{"compound": "Sc3P2", "space_group": "Pnma, #62", "method": "r²SCAN", "free-carrier plasma frequency [eV]": 1.94, "root-mean-square Fermi velocity [×10⁵ m/s]": 2.32, "ρ_0 × λ [×10⁻¹⁶ Ω m²]": 31.6, "min. plasma freq. [eV]": 1.37, "maximum Drude plasma frequency [eV]": 2.73, "resistivity–mean free path product along the best axis [×10⁻¹⁶ Ω m²]": 16.6}
{"compound": "CuNiCo4S8", "space_group": "F-43m, #216", "method": "r²SCAN", "free-carrier plasma frequency [eV]": 1.76, "root-mean-square Fermi velocity [×10⁵ m/s]": 2.08, "ρ_0 × λ [×10⁻¹⁶ Ω m²]": 36.1}